cubic barium oxide BaO (#216)
functional: r²SCAN, Reuss's bound at 300 K
BR (300 K, r2SCAN): 51.7 GPa
lab value: BaO (halite, Fm-3m): bulk modulus 66.2 GPa (isothermal)

quaternary Heusler TiVCrAl
functional: r²SCAN, Reuss's bound at 300 K
BR (300 K, r2SCAN): 116.9 GPa